Calculations on BaSrHf2O6 (#123) with CHGNet 0.3.0+D3(BJ) (machine-learned potential) yield a volume of the conventional unit cell of 143.2 Å³ and a number of formula units Z of 1.

With HSE06, we obtain for LaYTaNbO$_8$ (No. 5) a unit cell volume of 311.4 Å³ and a number of atoms in the cell of 24.

With r2SCAN, we obtain for LiAl2Pt3Pd6 (C2/m) a volume of the unit cell (24 atoms) of 347.8 Å³.

Calculations on Sn$_2$BiTaO$_6$ (No. 148) with SevenNet-0 (machine-learned potential) yield a volume of the unit cell (hexagonal axes, 30 atoms) of 459.1 Å³ and a volume per atom of 15.30 Å³.

Calculations on ZrMoS$_4$ (No. 187) with LDA yield a unit cell volume (6 atoms) of 113.2 Å³.

With LDA, we obtain for ordered Sn$_{0.5}$Ge$_{0.4}$Si$_{0.1}$ (No. 82) a unit cell volume (20 atoms) of 539.3 Å³ and a volume per atom of 26.97 Å³.

With rVV10, we obtain for C14H8S2 (P21/c) a unit cell volume of 515.9 Å³ and a number of atoms in the cell of 48.

Calculations on TlScP$_2$S$_7$ (No. 5) with r2SCAN+rVV10 yield a volume of the unit cell of 528.0 Å³ and a number of atoms in the cell of 22.

Calculations on green phase BaHo$_2$CuO$_5$ with PBEsol yield a cell volume V (36 atoms) of 475.6 Å³.

Calculations on LiSnS$_3$ (No. 99) with r2SCAN yield a unit-cell volume of 123.5 Å³ and a number of formula units Z of 1.

Calculations on Sc$_5$Mo$_2$ (No. 12) with r2SCAN yield a cell volume V (14 atoms) of 299.5 Å³.

Calculations on Rb$_2$FeTiO$_4$ (No. 82) with r2SCAN+U yield a unit cell volume (16 atoms) of 273.9 Å³.

With r2SCAN+rVV10, we obtain for Nb$_3$SnS$_5$Se$_3$ (No. 156) a volume of the conventional unit cell (12 atoms) of 258.0 Å³.

With PET-OMat-S (machine-learned potential), we obtain for HfNi$_3$Si$_3$Ge (No. 6) a conventional cell volume of 110.2 Å³, a number of atoms in the cell of 8 and a volume per atom of 13.78 Å³.

Calculations on ZrTi$_2$Ge (No. 63) with r2SCAN yield a volume of the unit cell (16 atoms) of 290.7 Å³.

With LDA, we obtain for YCrPt$_6$ (No. 123) a unit cell volume (8 atoms) of 122.2 Å³.

With r2SCAN, we obtain for Ti4MnCo5 (P4/mmm) a unit cell volume (Z = 1) of 130.5 Å³ and a volume per atom of 13.05 Å³.

With PBEsol, we obtain for TaSiC$_2$ (No. 186) a unit cell volume (8 atoms) of 97.65 Å³.

With PBE+D3(BJ), we obtain for black As a cell volume V (8 atoms) of 173.8 Å³.

Calculations on Ba3Au2Cu2As4 (P-3m1) with r2SCAN yield a volume of the unit cell of 280.5 Å³, a number of formula units Z of 1 and a volume per atom of 25.50 Å³.

With rev-vdW-DF2, we obtain for NH$_4$Cl$_3$ (No. 160) a conventional cell volume (hexagonal axes, Z = 3) of 329.0 Å³ and a volume per atom of 13.71 Å³.

Calculations on Al$_2$VO$_4$ (No. 91) with r2SCAN yield a volume of the conventional unit cell (Z = 4) of 266.3 Å³.

With r2SCAN+rVV10, we obtain for ZrTiCo$_2$As$_2$ (No. 115) a unit cell volume of 91.48 Å³, a number of formula units Z of 1 and a volume per atom of 15.25 Å³.

With PBEsol, we obtain for YNbO$_4$ (No. 4) a unit-cell volume of 141.2 Å³ and a number of atoms in the cell of 12.